## BaMgAl (C2/m)
DFT (r2SCAN) results
energy above hull: 90 meV/atom
cohesive energy: 2.56 eV/atom
states at Fermi level: 0.66 per eV per atom
unenhanced Sommerfeld coefficient: 4.65 mJ/(mol K²)
density: 3.07 g/cm³

## ZrNi4Cu (F-43m)
DFT (r2SCAN) results
energy above hull: 0.0 meV/atom
cohesive energy: 5.04 eV/atom
states at Fermi level: 0.59 per eV per atom
unenhanced Sommerfeld coefficient: 8.28 mJ/(mol K²)
density: 8.73 g/cm³

## Y2RuRhGa (Imm2)
DFT (r2SCAN) results
energy above hull: 1 meV/atom
cohesive energy: 5.28 eV/atom
states at Fermi level: 0.53 per eV per atom
unenhanced Sommerfeld coefficient: 6.25 mJ/(mol K²)
density: 7.53 g/cm³

## Sr2Pt2Sn3 (C2/m)
DFT (r2SCAN) results
energy above hull: 114 meV/atom
cohesive energy: 4.28 eV/atom
states at Fermi level: 0.46 per eV per atom
unenhanced Sommerfeld coefficient: 7.63 mJ/(mol K²)
density: 8.72 g/cm³
formation energy with spin-orbit coupling: -0.725 eV/atom

## SrMg3Ag2 (C2/m)
DFT (r2SCAN) results
energy above hull: 41 meV/atom
cohesive energy: 2.28 eV/atom
states at Fermi level: 0.42 per eV per atom
unenhanced Sommerfeld coefficient: 6.00 mJ/(mol K²)
density: 4.18 g/cm³

## Sr2AgN (Cmcm)
DFT (r2SCAN) results
energy above hull: 10 meV/atom
cohesive energy: 3.34 eV/atom
states at Fermi level: 0.09 per eV per atom
unenhanced Sommerfeld coefficient: 0.88 mJ/(mol K²)
density: 5.10 g/cm³

## La5Ga2Te (I4/mcm)
DFT (r2SCAN) results
energy above hull: 36 meV/atom
cohesive energy: 4.26 eV/atom
states at Fermi level: 0.89 per eV per atom
unenhanced Sommerfeld coefficient: 16.80 mJ/(mol K²)
density: 6.41 g/cm³
formation energy with spin-orbit coupling: -0.804 eV/atom

## ThRuH3 (Cmcm)
DFT (r2SCAN) results
energy above hull: 0.0 meV/atom
cohesive energy: 4.38 eV/atom
states at Fermi level: 0.14 per eV per atom
unenhanced Sommerfeld coefficient: 1.65 mJ/(mol K²)
density: 10.03 g/cm³
formation energy with spin-orbit coupling: -0.534 eV/atom